DFT results

r2SCAN+rVV10 predicts that tetragonal Cu2MnTe4Zn [I-42m] has a mean net atomic charge of Cu from Bader analysis of 0.24 e, a mean net atomic charge of Zn from Bader analysis of 0.55 e, a mean net atomic charge of Mn from Bader analysis of 0.90 e and a mean net atomic charge of Te from Bader analysis of -0.48 e.
r2SCAN+D3(BJ) predicts that rhombohedral SSb4Se3Te2 [R3m] has a unit-cell parameter a of 4.090 angstrom, a length of lattice vector c of 58.53 angstrom, a ρ_calc of 5.941 g/cc and an average distance from each atom to its closest neighbor of 2.862 angstrom.